{"formula": "Hg₂GeO₄", "sg": "Fddd, no. 70", "case": "point defect Hg_Ge", "xc": "r2SCAN+rVV10 with HSE06 band edges", "remark": "further charges may be stable", "relaxation energy (hole capture at charge -1) [eV]": 0.27, "emission width at 300 K (hole capture at charge -1) [eV]": 0.28}
{"formula": "Zn₂SeS", "sg": "P4̄m2, no. 115", "case": "point defect Sᵢ", "xc": "r2SCAN with HSE06 band edges", "relaxation energy (electron capture at charge +1) [eV]": 0.39, "mean phonon energy (electron capture at charge +1) [meV]": 32, "classical barrier to nonradiative capture (electron capture at charge +1) [eV]": 2.19, "emission peak if radiative (electron capture at charge +1) [eV]": 1.84, "emission width at 300 K (electron capture at charge +1) [eV]": 0.35}
{"formula": "Cu₂MgO₄", "sg": "I4₁/a, no. 88", "case": "point defect Cu_Mg", "xc": "r2SCAN with HSE06 band edges", "relaxation energy (hole capture at charge 0) [eV]": 0.17, "mean phonon energy (hole capture at charge 0) [meV]": 43, "lower bound on the Huang Rhys factor (hole capture at charge 0)": 3.9, "emission width at 300 K (hole capture at charge 0) [eV]": 0.24}